Computed values

crystal & symmetry & case & theory & result \\
\hline
ScZrRuAg(110) surface & P4mm, No. 99 & 9.0 Å film & DFT-HSE06 & average DOS within approximately ±0.2 eV of the Fermi level 0.513 states/eV per atom \\
Hf$_3$Zr$_3$GaBi$_2$ & P-62m, No. 189 & - & DFT-r2SCAN & ΔH$_f$ -0.4 eV atom⁻¹ \\